Computed values

Compound, Symmetry, System, Theory, Remark, Result
HfIr3, "Pm-3m, cubic", -, PBE, -, lowest optical phonon at the zone centre (negative if imaginary) 128.1 cm⁻¹
Ti, P6/mmm, -1% biaxial strain in the (0001) plane, GFN1-xTB (tight binding), -, lowest optical phonon at the zone centre (negative if imaginary) -56.45 cm⁻¹
NaCl-type LaTe, -, -3% (111) biaxial strain, MACE-MPA-0 (machine-learned potential), -, lowest optical phonon at the zone centre (negative if imaginary) 134.8 cm⁻¹
rhombohedral perovskite LaAlO3, -, -, PBEsol, doubtful: the differences between the cells may be largely numerical noise or rounding, lowest optical phonon at the zone centre (negative if imaginary) 25.28 cm⁻¹
ScAgO2, "P63/mmc, hexagonal", -, PET-OMAD-S (machine-learned potential), -, lowest optical phonon at the zone centre (negative if imaginary) 16.36 cm⁻¹
BGaP2, "R3m, rhombohedral", -, PBEsol, -, lowest optical phonon at the zone centre (negative if imaginary) 122.9 cm⁻¹
AlB2-type YB2, -, -1.5% (10-10) biaxial strain, r2SCAN, -, lowest optical phonon at the zone centre (negative if imaginary) 367.1 cm⁻¹; electron-phonon coupling constant λ 0.406; electrons' mean free path at 300 K 10.18 nm
TiNbCP, "P4/mmm, tetragonal", -, MACE-MPA-0 (machine-learned potential), -, lowest optical phonon at the zone centre (negative if imaginary) -180.9 cm⁻¹
zinc-blende ZnS, F-43m, -1.2% biaxial strain in the (001) plane, Stillinger-Weber (force field), -, lowest optical phonon at the zone centre (negative if imaginary) 475.0 cm⁻¹
GaAlSb2, C222, -, SevenNet-l3i5 (machine-learned potential), -, lowest optical phonon at the zone centre (negative if imaginary) 42.65 cm⁻¹
ordered Ga0.75Al0.25P, "I-42m, tetragonal", -, PBEsol, -, lowest optical phonon at the zone centre (negative if imaginary) 104.2 cm⁻¹; mean lattice thermal conductivity at 300 K 53.93 W/(m K); lattice thermal conductivity across the c axis at 300 K 54.65 W/(m K); lattice thermal conductivity along the c axis at 300 K 52.49 W/(m K); mean lattice thermal conductivity at 300 K with a single isotope of each element 55.52 W/(m K)
zinc-blende AlAs, F-43m, +1.6% uniaxial strain along [001], r2SCAN+D3(BJ), -, lowest optical phonon at the zone centre (negative if imaginary) 360.4 cm⁻¹